First-principles data

Q: What does HSE06+SOC give for Zr3Ni3Sb4 (space group I-43d, no. 220)?
A: The undoped conductivity over relaxation time (300 K) is 0.00010 ×10¹⁸ per Ω m s, the undoped conductivity over relaxation time (600 K) is 0.055 ×10¹⁸ per Ω m s and the undoped conductivity over relaxation time (900 K) is 0.53 ×10¹⁸ per Ω m s.

Task: estimate the HSE06+SOC result for HgZnTe2 (space group P-4m2).
Answer: undoped conductivity over relaxation time (a, 600 K) 0.0032 ×10¹⁸ per Ω m s, undoped conductivity over relaxation time (a, 900 K) 0.054 ×10¹⁸ per Ω m s, undoped conductivity over relaxation time (c, 600 K) 0.0026 ×10¹⁸ per Ω m s and undoped conductivity over relaxation time (c, 900 K) 0.046 ×10¹⁸ per Ω m s

Q: What does r2SCAN+SOC give for Sb3SeS3 (space group P-1) (remark: The undoped crystal's own electrons and holes change the coefficient by 10 μV/K or more up to 10²¹ per cm³ at 300 K, up to 10²¹ at 600 K and up to 10²¹ at 900 K, and the second set's often at heavier doping and lower temperature too. Those values, of which some even have their sign reversed, hang on the overlap, and on giving electrons and holes the same relaxation time. r2SCAN can close a real gap. HSE06 gives these bands no gap)?
A: The undoped conductivity over relaxation time (best conducting, 300 K) is 340 ×10¹⁸ per Ω m s, the undoped conductivity over relaxation time (best conducting, 600 K) is 340 ×10¹⁸ per Ω m s, the undoped conductivity over relaxation time (best conducting, 900 K) is 340 ×10¹⁸ per Ω m s, the undoped conductivity over relaxation time (second, 300 K) is 24 ×10¹⁸ per Ω m s, the undoped conductivity over relaxation time (second, 600 K) is 23 ×10¹⁸ per Ω m s and the undoped conductivity over relaxation time (second, 900 K) is 23 ×10¹⁸ per Ω m s.

Task: estimate the r2SCAN+SOC result for Bi2In4S9 (space group P2_1/m, no. 11).
Answer: undoped conductivity over relaxation time (best conducting, 900 K) 0.00038 ×10¹⁸ per Ω m s and undoped conductivity over relaxation time (second, 900 K) 7.6e-05 ×10¹⁸ per Ω m s